First-principles data

- NdMgSi₂ (space group No. 141): r²SCAN unscreened Drude plasma frequency ħω_p 3.11 eV, smallest principal Drude plasma energy ħω_p 1.98 eV, lowest plasmon frequency 14.89 eV, solar absorptivity of the opaque material 44 %, VLT (10 nm film) 21 %, width of the energy range where the principal components of Re ε differ in sign 0.00 eV
- Sr₂Ti₃O₈ (space group No. 12): r²SCAN electron band mass 2.70 m_e
- CsCl-type CoSi (space group No. 221): PBEsol+DMFT largest screened d-shell local moment in the paramagnetic phase 0.267 Bohr magnetons, max. instantaneous d moment 1.315 Bohr magnetons
- MnSeO₃ (space group No. 14): r2SCAN+U and HSE06 highest polar longitudinal optical phonon frequency 851 cm-1
- K3Mg2SnCl9 (space group P-3m1): HSE calculated min. direct gap 4.51 eV, calculated band gap including spin-orbit coupling 4.11 eV, calculated direct gap Eg,dir with spin-orbit coupling included 4.45 eV
- Ag₄ClF₃ (space group No. 59): r²SCAN electron effective mass along [010] 0.37 m_e, electron effective mass along a 0.38 m_e, me* along c 0.38 m_e
- In₄PbGe₃Te₄ (space group No. 6), +2.25% biaxial strain in the (001) plane, other dimensions held: BEEF-vdW elastic strain energy 6.939 meV atom⁻¹, mean in-plane stress σ∥ (positive = tensile) 1.363 GPa
- AuCNS (space group No. 58): r²SCAN electron band mass 0.81 m_e
- V₂CH (space group No. 164): r²SCAN volumetric mass density 5.70 g/cm3, E_hull (compound itself excluded from the hull) 24 meV atom⁻¹, total density of states (TDOS) at EF 0.44 per eV per atom
- film of orthorhombic Sr₃Sn₂O₇(100) on cubic LaN(100): r2SCAN+rVV10 interfacial work of separation 0.713 J/m², d_min (film–substrate) 2.52 Å, interface dipole Δ -0.765 eV
- Cd₄GeS₆ (space group No. 9): r²SCAN average QTAIM atomic volume of Cd 19.6 Å³, average QTAIM atomic volume of Ge 12.0 Å³, average QTAIM atomic volume of S 28.6 Å³
- TaMnO₂F₄ (space group No. 123), 1 + 1 superlattice: r²SCAN mean atomic volume 15 Å^3/atom